With r2SCAN+rVV10, we obtain for Al1 Br2 Cl2 Cu1 in C2 an effective mass of holes at 4° to the a-axis of 4.3 m_0 and a hole effective mass at 4° from the c* axis of 20 m_0.

With r2SCAN+rVV10, we obtain for ordered MgTe0.8S0.2 in I-4m2 an in-plane (ab) hole effective mass of 0.75 m_0 and a c-axis hole mass m_h,c of 3.3 m_0.

Calculations on NiClF3 in P1 with r2SCAN+U+rVV10 yield a hole effective mass at 15° from the c* axis of 6.0 m_0, an effective mass of holes at 18° to the b-axis of 12 m_0 and a hole mass 12° off the bc-plane normal of 41 m_0.

Calculations on PmTb2HoN4 in P2/m with r2SCAN yield a hole effective mass along the b axis of 0.45 m_0, an effective hole mass m_h parallel to [101] of 0.46 m_0 and an effective hole mass m_h parallel to [10−1] of 0.54 m_0.

Calculations on CsRu(PO4)2 in P-3 with r2SCAN yield an in-plane (ab) hole effective mass of 3.7 m_0.

Calculations on Ca1 Fe1 In1 O4 in Cmcm with r2SCAN+U yield a hole effective mass along [100] of 0.83 m_0 and a hole effective mass along the b axis of 3.6 m_0.

Calculations on Bi2 Hf2 Ir1 Rh1 in Pm with r2SCAN yield a c-axis hole mass m_h,c of 0.46 m_0, a m_h* normal to the bc plane of 0.47 m_0 and a hole effective mass along the b axis of 0.47 m_0.

With r2SCAN+rVV10, we obtain for C34H24Cl2O6 in P-1 an effective mass of holes at 17° to the a-axis of 2.3 m_0, a m*_h (6° off [11−1]) of 5.0 m_0 and a m*_h (27° off [011]) of 26 m_0.

With r2SCAN+rVV10, we obtain for Cs4PbCl6 in R-3c an in-plane (ab) hole effective mass of 8.1 m_0 and a c-axis hole mass m_h,c of 16 m_0.

With r2SCAN+rVV10, we obtain for As1 F5 N4 S4 in P21/m an effective mass of holes at 7° to the a-axis of 1.3 m_0, a hole effective mass along the b axis of 9.0 m_0 and a hole effective mass at 7° from the c* axis of 10 m_0.

With r2SCAN+rVV10, we obtain for BaHgSnS4 in Ama2 a hole effective mass along the b axis of 0.86 m_0, a hole effective mass along [100] of 1.1 m_0 and a c-axis hole mass m_h,c of 1.4 m_0.

With r2SCAN+rVV10, we obtain for In1 S6 Sr5 in C2/m an effective mass of holes at 5° to the a-axis of 7.2 m_0, a hole effective mass along the b axis of 9.9 m_0 and a hole effective mass at 5° from the c* axis of 11 m_0.

Calculations on C3H8NaO6P in P21/c with r2SCAN+rVV10 yield an effective mass of holes at 19° to the a-axis of 3.6 m_0, a hole effective mass at 19° from the c* axis of 5.2 m_0 and a hole effective mass along the b axis of 9.3 m_0.

Calculations on Co1 O5 Sr1 Ta1 in C2/c with r2SCAN+U yield a hole mass 3° off the bc-plane normal of 2.6 m_0, a hole mass 3° off the c-axis of 12 m_0 and a hole effective mass along the b axis of 17 m_0.

With r2SCAN+rVV10, we obtain for Br2 Cl4 Hf1 Rb2 in I4/mmm an in-plane (ab) hole effective mass of 2.5 m_0 and a c-axis hole mass m_h,c of 0.97 m_0.

With r2SCAN, we obtain for Ca4 Ge1 N8 Sn3 in R-3m an in-plane (ab) hole effective mass of 1.1 m_0 and a c-axis hole mass m_h,c of 0.53 m_0.

With r2SCAN, we obtain for Sr3ZnTc2O9 in P-3m1 an in-plane (ab) hole effective mass of 1.9 m_0 and a c-axis hole mass m_h,c of 10 m_0.

With r2SCAN+rVV10, we obtain for Au1 Fr1 O2 in Cmcm a c-axis hole mass m_h,c of 0.94 m_0, a hole effective mass along [100] of 4.7 m_0 and a hole effective mass along the b axis of 27 m_0.

With r2SCAN+rVV10, we obtain for C7H4AgNO2S2 in P21/c a c-axis hole mass m_h,c of 1.5 m_0 and a hole effective mass along the b axis of 5.1 m_0.

With r2SCAN+U, we obtain for Na3Sc2MoO6 in C2/m a hole effective mass along [100] of 3.5 m_0 and a hole effective mass along the b axis of 3.5 m_0.

With r2SCAN, we obtain for Cu1 F5 Mg1 in P21/c an effective mass of holes at 5° to the a-axis of 17 m_0 and a hole effective mass along the b axis of 26 m_0.

Calculations on Ag1 Hg1 P1 S3 in Cc with r2SCAN yield a hole mass 2° off the c-axis of 0.96 m_0, a hole mass 2° off the bc-plane normal of 2.1 m_0 and a hole effective mass along the b axis of 3.1 m_0.

Calculations on C7H20Cl3CoN4O5 in Pc with r2SCAN+rVV10 yield a hole effective mass along [100] of 3.3 m_0.

Calculations on Ag2 Cr3 S8 Ta1 in P1 with r2SCAN yield a m*_h (8° off [110]) of 1.1 m_0, a m*_h (16° off [1−10]) of 2.4 m_0 and a m_h* (⊥ ab plane) of 31 m_0.

With r2SCAN+U, we obtain for Cd1 Cr1 Ga1 O4 in Imma a hole effective mass along the b axis of 2.2 m_0 and a hole effective mass along [100] of 2.5 m_0.

With r2SCAN, we obtain for As1 Ca1 P1 Sr1 Zn1 in Cmc21 a hole effective mass along [100] of 0.41 m_0, a c-axis hole mass m_h,c of 0.54 m_0 and a hole effective mass along the b axis of 0.78 m_0.

Calculations on beta-NaTiO(PO4) with r2SCAN yield a c-axis hole mass m_h,c of 7.8 m_0, a hole effective mass along [100] of 12 m_0 and a hole effective mass along the b axis of 38 m_0.

Calculations on Br1 Cl2 Np1 in Cc with r2SCAN+rVV10 yield a hole effective mass at 10° from the c* axis of 2.3 m_0, a hole effective mass along the b axis of 5.3 m_0 and an effective mass of holes at 10° to the a-axis of 19 m_0.

With r2SCAN, we obtain for SrTaO2N in Pmc21 a c-axis hole mass m_h,c of 0.36 m_0 and a hole effective mass along the b axis of 1.3 m_0.

Calculations on B1 Ga1 O4 Sn1 in Pnma with r2SCAN yield a c-axis hole mass m_h,c of 1.0 m_0, a hole effective mass along the b axis of 2.8 m_0 and a hole effective mass along [100] of 2.8 m_0.

Calculations on Sc(NO3)2(OH)·3H2O in P-1 with r2SCAN+rVV10 yield an effective mass of holes at 15° to the a-axis of 16 m_0 and a m*_h (20° off [1−11]) of 22 m_0.

With r2SCAN, we obtain for ordered Cs0.75K0.25F in Cmmm a hole effective mass along [100] of 1.5 m_0, a c-axis hole mass m_h,c of 1.6 m_0 and a hole effective mass along the b axis of 20 m_0.